Q: What does r²SCAN+D4 give for (CNCl)(CCl4) in P3m1?
A: The crystal density is 1.63 g cm⁻³.

Q: What does r²SCAN+U give for Fe2W2O9 in I4/m?
A: The crystal density is 3.61 g cm⁻³ and the E_hull (compound itself excluded from the hull) is 101 meV per atom.

Task: estimate the DFT (r2SCAN) result for CaMgAg in Pnma.
Answer: crystal density 3.84 g cm⁻³, cohesive energy (E_coh) 2.49 eV/atom and DOS at EF 0.50 per eV per atom

Q: What does r²SCAN+rVV10 give for FeRh2O4(OH) in Imm2?
A: The crystal density is 6.33 g cm⁻³, the E_hull (compound itself excluded from the hull) is 59 meV per atom and the cohesive energy (E_coh) is 4.84 eV/atom.

Task: estimate the DFT (r2SCAN) result for CuC4N3 in Fdd2.
Answer: crystal density 1.45 g cm⁻³, E_hull (compound itself excluded from the hull) 428 meV per atom and cohesive energy (E_coh) 5.67 eV/atom

Task: estimate the r²SCAN+rVV10 result for TaSCl3 in C2/m.
Answer: crystal density 4.34 g cm⁻³, E_hull (compound itself excluded from the hull) 49 meV per atom and cohesive energy (E_coh) 4.51 eV/atom

Task: estimate the r²SCAN+rVV10 result for HfBe2 in P63/mmc.
Answer: crystal density 8.38 g cm⁻³, cohesive energy (E_coh) 5.02 eV/atom and DOS at EF 0.216 per eV per atom
Experimentally, HfBe2 (P6/mmm) has a density of 8.322 g/cm³ (X-ray density).

Q: What does DFT (r2SCAN) give for TlVO2F2 in Ama2?
A: The crystal density is 5.72 g cm⁻³, the E_hull (compound itself excluded from the hull) is 1 meV per atom and the cohesive energy (E_coh) is 4.83 eV/atom.

Task: estimate the DFT (r2SCAN) result for TlRhSe2 in R-3m.
Answer: crystal density 8.46 g cm⁻³, cohesive energy (E_coh) 3.61 eV/atom and DOS at EF 0.291 per eV per atom

Task: estimate the DFT (PBE) result for Lu7Pd2Te2 in Imm2.
Answer: crystal density 9.90 g cm⁻³, E_hull (compound itself excluded from the hull) -15 meV per atom, cohesive energy (E_coh) 4.57 eV/atom and DOS at EF 0.83 per eV per atom

Q: What does DFT (r2SCAN) give for Sr3In in Fm-3m?
A: The crystal density is 3.92 g cm⁻³, the cohesive energy (E_coh) is 2.13 eV/atom and the DOS at EF is 0.68 per eV per atom.

Q: What does DFT (r2SCAN) give for CaPd3B in Pm-3m?
A: The crystal density is 7.88 g cm⁻³, the cohesive energy (E_coh) is 4.67 eV/atom and the DOS at EF is 0.777 per eV per atom.

Task: estimate the DFT (r2SCAN) result for YbBrF in P4/nmm.
Answer: crystal density 7.36 g cm⁻³, E_hull (compound itself excluded from the hull) -48 meV per atom and cohesive energy (E_coh) 4.56 eV/atom

Q: What does DFT (r2SCAN) give for GdAu2 in P6/mmm?
A: The crystal density is 13.86 g cm⁻³, the cohesive energy (E_coh) is 4.42 eV/atom and the DOS at EF is 0.64 per eV per atom.

Task: estimate the r²SCAN+rVV10 result for Th3O4S2 in P4/nmm.
Answer: crystal density 9.15 g cm⁻³, E_hull (compound itself excluded from the hull) 1 meV per atom and cohesive energy (E_coh) 7.76 eV/atom

Q: What does DFT (PBE) give for KRhPb3 in Pm-3m?
A: The crystal density is 7.79 g cm⁻³, the E_hull (compound itself excluded from the hull) is 211 meV per atom, the cohesive energy (E_coh) is 3.01 eV/atom and the DOS at EF is 1.58 per eV per atom.

Task: estimate the DFT (r2SCAN) result for Ta2MoH2 in I-4m2.
Answer: crystal density 13.37 g cm⁻³, E_hull (compound itself excluded from the hull) 66 meV per atom and DOS at EF 0.27 per eV per atom

Task: estimate the DFT (r2SCAN) result for Y2ZrBe4S in R-3m.
Answer: crystal density 4.23 g cm⁻³, E_hull (compound itself excluded from the hull) 9 meV per atom, cohesive energy (E_coh) 4.73 eV/atom and DOS at EF 0.34 per eV per atom

Q: What does DFT (PBE) give for LiYPd2 in Fm-3m?
A: The crystal density is 6.94 g cm⁻³, the E_hull (compound itself excluded from the hull) is 35 meV per atom, the cohesive energy (E_coh) is 3.98 eV/atom and the DOS at EF is 0.42 per eV per atom.

Task: estimate the DFT (PBE) result for Hf(TeO3)2 in P21/c.
Answer: crystal density 5.42 g cm⁻³, E_hull (compound itself excluded from the hull) 13 meV per atom and cohesive energy (E_coh) 5.15 eV/atom

Q: What does r²SCAN+rVV10 give for AgGaTeSe in Cc?
A: The crystal density is 5.86 g cm⁻³, the E_hull (compound itself excluded from the hull) is 12 meV per atom and the cohesive energy (E_coh) is 3.25 eV/atom.

Task: estimate the DFT (PBEsol) result for BeCd3Te4 in P-43m.
Answer: crystal density 5.778 g cm⁻³, mean nearest-neighbor separation 2.596 Å, cell parameter a 6.268 Å, mean Cd–neighbor distance (4 nearest neighbors) 2.804 Å and mean Be–neighbor distance (4 nearest neighbors) 2.471 Å

Q: What does DFT (r2SCAN) give for NaMn3ZnAs3 in R-3m?
A: The crystal density is 5.12 g cm⁻³, the E_hull (compound itself excluded from the hull) is 122 meV per atom, the cohesive energy (E_coh) is 2.96 eV/atom and the DOS at EF is 0.09 per eV per atom.

Q: What does r²SCAN+rVV10 give for NaHfON in R3m?
A: The crystal density is 7.75 g cm⁻³, the E_hull (compound itself excluded from the hull) is 45 meV per atom and the cohesive energy (E_coh) is 6.13 eV/atom.

Q: What does DFT (r2SCAN) give for Mn2ZnAs2 in Cm?
A: The crystal density is 5.69 g cm⁻³, the E_hull (compound itself excluded from the hull) is 23 meV per atom and the cohesive energy (E_coh) is 3.07 eV/atom.

Task: estimate the r²SCAN+rVV10 result for Cs2MgSiTe4 in I-42m.
Answer: crystal density 4.62 g cm⁻³, E_hull (compound itself excluded from the hull) 3 meV per atom and cohesive energy (E_coh) 3.18 eV/atom

Task: estimate the DFT (PBE) result for Rb2MgZnP2 in Pmmn.
Answer: crystal density 3.10 g cm⁻³, E_hull (compound itself excluded from the hull) 81 meV per atom and cohesive energy (E_coh) 2.31 eV/atom

Q: What does DFT (r2SCAN) give for TiPdSi in Pnma?
A: The crystal density is 6.87 g cm⁻³, the E_hull (compound itself excluded from the hull) is -92 meV per atom, the cohesive energy (E_coh) is 5.35 eV/atom and the DOS at EF is 0.13 per eV per atom.

Q: What does r²SCAN+U give for BaCrF4 in Fddd?
A: The crystal density is 4.36 g cm⁻³.

Q: What does DFT (r2SCAN) give for Y13Rh4Sb9Te4 in R3?
A: The crystal density is 6.32 g cm⁻³, the E_hull (compound itself excluded from the hull) is 23 meV per atom, the cohesive energy (E_coh) is 4.91 eV/atom and the DOS at EF is 0.13 per eV per atom.

Task: estimate the DFT (r2SCAN) result for CaPd3Ge2 in P6/mmm.
Answer: crystal density 7.72 g cm⁻³, cohesive energy (E_coh) 4.35 eV/atom and DOS at EF 0.43 per eV per atom

Task: estimate the r²SCAN+U result for K3U4O13 in Cmcm.
Answer: crystal density 6.97 g cm⁻³ and E_hull (compound itself excluded from the hull) 124 meV per atom